First-principles data

According to r²SCAN, DyAlO<sub>3</sub> (R-3c) has a volume of the conventional unit cell (hexagonal axes, 30 atoms) of 301.5 Å³.

According to r²SCAN+rVV10, Rb<sub>2</sub>PdH<sub>6</sub> (Fm-3m) has a cell volume V (36 atoms) of 599.8 Å³.

According to r²SCAN+rVV10, CdI2-type CoI<sub>2</sub> has a volume of the unit cell of 91.74 Å³ and a number of atoms in the cell of 3.

According to r²SCAN+rVV10, Rb<sub>2</sub>NbTe<sub>2</sub>S (P-1) has a unit cell volume (Z = 2) of 463.4 Å³.

At the r²SCAN level, Tl<sub>2</sub>TeS<sub>4</sub> (I4/m) shows a volume of the conventional unit cell of 391.2 Å³, a number of atoms in the cell of 14 and a volume per atom of 27.94 Å³.

At the r²SCAN level, SrCaSi<sub>4</sub>O<sub>10</sub> (P1) shows a unit cell volume of 165.9 Å³, a number of formula units Z of 1 and a volume per atom of 10.37 Å³.

At the PBEsol level, Y<sub>2</sub>Si<sub>3</sub>N<sub>6</sub> (C2/m) shows a cell volume (22 atoms) of 272.1 Å³.

According to r²SCAN, CaGa<sub>2</sub>Si<sub>2</sub> (P-3m1) has a cell volume (5 atoms) of 104.5 Å³ and a volume per atom of 20.91 Å³.

At the MACE-MPA-0 (machine-learned potential) level, HfIn<sub>3</sub>N<sub>4</sub> (Pm-3m) shows a conventional cell volume (Z = 1) of 103.3 Å³.

According to EAM (force field), FePtNi<sub>2</sub> (R-3m) has a volume of the unit cell (hexagonal axes, Z = 3) of 143.4 Å³ and a volume per atom of 11.95 Å³.

At the r²SCAN+rVV10 level, VSn3S2Se6 (P2/m) shows a volume of the conventional unit cell of 289.3 Å³, a number of atoms in the cell of 12 and a volume per atom of 24.11 Å³.

According to PBE, KIrO<sub>3</sub> (Fd-3m) has a conventional cell volume (Z = 16) of 1126 Å³.

At the PBEsol level, Eu<sub>2</sub>Rh<sub>4</sub>AsP<sub>3</sub> (Amm2) shows a unit cell volume of 320.5 Å³ and a number of atoms in the cell of 20.

At the r²SCAN level, Cu<sub>3</sub>Au<sub>4</sub>Ga<sub>2</sub> (C2/m) shows a volume of the unit cell of 270.2 Å³ and a number of formula units Z of 2.

At the r²SCAN+U+rVV10 level, MnF<sub>5</sub> (Pbcm) shows a cell volume (24 atoms) of 300.0 Å³.

According to r²SCAN, ThAuAs<sub>2</sub> (I4/mmm) has a cell volume (16 atoms) of 346.4 Å³.